DFT results

CaSn2O5 (Pbam, No. 55)
functional: DD-RSH-CAM with spin-orbit coupling
computed bandgap: 5.3 eV

KY(TeO3)2 (Pnma, No. 62)
functional: HSE06, corrected for spin-orbit coupling
computed bandgap: 4.4 eV

GaSn2Ge (I-42d, No. 122)
functional: r2SCAN meta-GGA
computed SOC-corrected band gap: 0.00 eV

VS (Fm-3m, No. 225)
functional: RPA@PBEsol
remark: not the ground state; doubtful: it includes the strain energy of another functional's geometry
structural energy difference relative to the Pnma form: 305.1 meV atom⁻¹

Ca3Ga3TaSi2O14 (P321)
functional: optB86b-vdW
enthalpy of formation: -2.8 eV atom⁻¹

Nb(S2)(P2S6) (Cmce, No. 64), holes
functional: HSE06 + SOC
remark: The holes are so heavy that they may hop rather than move in bands, which the calculation assumes
Seebeck coefficient at 600 K and a carrier concentration of 1e+18 cm⁻³: 712 μV K⁻¹
Seebeck coefficient at 600 K and a carrier concentration of 1e+19 cm⁻³: 513 μV K⁻¹
Seebeck coefficient at 600 K and a carrier concentration of 1e+20 cm⁻³: 313 μV K⁻¹
Seebeck coefficient at 600 K and a carrier concentration of 1e+21 cm⁻³: 91 μV K⁻¹

CrP (Pnma, No. 62)
functional: r2SCAN meta-GGA
maximum sphere-projected spin moment: 2.32 μB
E(best non-AM order) − E(best AM order): -118 meV per magnetic atom

Zn2SiSe4 (I-4, No. 82)
functional: evGW0
computed bandgap: 3.3 eV

LiAgOsBr6 (P-31c)
functional: r2SCAN+rVV10
energy above the convex hull: 22 meV atom⁻¹
cohesive energy of the solid: 3.06 eV atom⁻¹
density: 5.73 g/cc
formation energy per atom including spin-orbit coupling: -0.589 eV atom⁻¹

SrCa3Al3Si5 (P3m1, No. 156)
functional: linear response in r2SCAN
λ: 0.83

BiMnSnO6(100) slab (P42nm, No. 102), O-terminated, with 2 O, BiMnSn, 2 O, O, O, 2 O, BiMnSn and 2 O beneath, from the bulk band edges
functional: HSE06 hybrid DFT
surface ionisation energy: 6.8 eV

lithium cobalt oxide (10-14)/Ba2ZnN2(001) heterojunction
functional: r2SCAN+rVV10 with HSE06 band edges
valence band offset (LiCoO2 relative to Ba2ZnN2): -2.06 eV
conduction band offset (LiCoO2 relative to Ba2ZnN2): 1.01 eV

Sr7H12Cl2 (P-6, No. 174)
functional: r2SCAN meta-GGA
remark: signs depend on the cell's orientation
d11 (SHG): 0.52 pm/V
d22 (SHG): 0.32 pm/V

CsCO2N6 (P21/c, No. 14)
functional: r2SCAN meta-GGA
dNN(O–N): 1.24 Å
distance between nearest nitrogen atoms: 1.29 Å
dNN(C–N): 1.33 Å
dNN(Cs–O): 3.09 Å

BaPtSi (P213, No. 198), n-type carriers
functional: r2SCAN + SOC
remark: The undoped crystal's own electrons and holes change the coefficient by 10 μV/K or more up to 10²¹ per cm³ at 300 K, up to 10²¹ at 600 K and up to 10²¹ at 900 K, and the second set's often at heavier doping and lower temperature too. Those values, of which some even have their sign reversed, hang on the overlap, and on giving electrons and holes the same relaxation time. HSE06 gives these bands no gap
Seebeck coefficient at 300 K and a carrier concentration of 1e+18 cm⁻³: 5 μV K⁻¹
Seebeck coefficient at 300 K and a carrier concentration of 1e+19 cm⁻³: 5 μV K⁻¹
Seebeck coefficient at 300 K and a carrier concentration of 1e+20 cm⁻³: 5 μV K⁻¹
Seebeck coefficient at 300 K and a carrier concentration of 1e+21 cm⁻³: 5 μV K⁻¹

LaPdCd2 (Cmcm, No. 63)
functional: r2SCAN meta-GGA
mean ε2 over 800–2500 nm (interband only, no Drude term): 28

UGeH (Cmcm, No. 63)
functional: r2SCAN meta-GGA
energy above the convex hull: 0.0 meV atom⁻¹
cohesive energy of the solid: 4.43 eV atom⁻¹
density: 10.71 g/cc
formation energy per atom including spin-orbit coupling: -0.533 eV atom⁻¹

K4Cu3PdF12 (Im-3m)
functional: r2SCAN meta-GGA
saturation magnetic polarisation Js: 0.043 T
spin polarization at the Fermi level: -100 %

C4H6N2O4S (P-1, No. 2)
functional: HSE06 hybrid DFT
computed bandgap: 3.9 eV

monoclinic NiP2, holes
functional: r2SCAN + SOC
remark: The undoped crystal's own electrons and holes change the coefficient by 10 μV/K or more up to 10¹⁹ per cm³ at 600 K and up to 10²⁰ at 900 K, and the second set's often at heavier doping and lower temperature too. Those values, of which some even have their sign reversed, hang on the gap, and on giving electrons and holes the same relaxation time. r2SCAN usually makes a gap too narrow
Seebeck coefficient at 600 K and a carrier concentration of 1e+18 cm⁻³: -81 μV K⁻¹
Seebeck coefficient at 600 K and a carrier concentration of 1e+19 cm⁻³: 475 μV K⁻¹
Seebeck coefficient at 600 K and a carrier concentration of 1e+20 cm⁻³: 354 μV K⁻¹
Seebeck coefficient at 600 K and a carrier concentration of 1e+21 cm⁻³: 165 μV K⁻¹

Pb2PaCl8 (C2/m)
functional: r2SCAN+rVV10
energy above the convex hull: 110 meV atom⁻¹
cohesive energy of the solid: 3.87 eV atom⁻¹
density: 4.56 g/cc
formation energy per atom including spin-orbit coupling: -1.677 eV atom⁻¹

La2MoO6 (I-42m, No. 121), O 1s core-level photoemission
functional: HSE06 hybrid DFT
binding energy EB (E_VBM = 0): 526.47 eV

zinc-blende Ge0.5Si0.5, Zn_Si, in the growth that favours it most
functional: r2SCAN with HSE06 band edges
remark: further charges may be stable
defect formation energy at the valence band maximum (q = 0): 1.58 eV
defect formation energy at the valence band maximum (q = -1): 1.80 eV
defect formation energy at the valence band maximum (q = -2): 2.28 eV

LaCuGe3 (P2/m)
functional: r2SCAN meta-GGA
EFG Vzz (La): 1.51 ×10²¹ V/m²
asymmetry parameter of the electric field gradient at La: 0.89
magnitude of e²qQ/h at the La site: 7.53 MHz
highest ν_NQR(La): 1.47 MHz
EFG Vzz (Cu): -0.98 ×10²¹ V/m²
asymmetry parameter of the electric field gradient at Cu: 0.66

Zr2Ni2Li (P4/mbm, No. 127)
functional: DFT (PBEsol)
enthalpy of formation: -0.3 eV atom⁻¹

triclinic BiNbO4, +1% biaxial strain in the (010) plane
functional: r2SCAN meta-GGA
CBM effective mass: 1.15 m₀

Na6Cd9TiSn2O18 (C2, No. 5)
functional: r2SCAN meta-GGA
enthalpy of formation: -1.7 eV atom⁻¹

Ag3TeSe4 (Cmmm, No. 65)
functional: r2SCAN+rVV10
net magnetization: 0.0 μB per atom

DyAcPdTe3 (P21/m, No. 11)
functional: r2SCAN+rVV10
dNN(Pd–Te): 2.72 Å
dNN(Dy–Te): 2.93 Å
dNN(Ac–Te): 3.27 Å

Sc4Ru3Si(110) slab (P4/mmm, No. 123), 11.4 Å film
functional: HSE06 hybrid DFT
remark: doubtful: it includes the strain energy of another functional's geometry
surface energy: 1.9 J m-2

Y3Sc2In3N8 (Cm, No. 8), neutral v_N (site 4 of 8), 32-atom cell, from the pure elements
functional: r2SCAN meta-GGA
defect formation energy: 2.8 eV

Ge7Si25(001) slab (P1, No. 1), GeSi3-terminated, with Ge2Si2, GeSi3 and GeSi3 beneath, from the bulk band edges
functional: r2SCAN meta-GGA
surface ionisation energy: 5.0 eV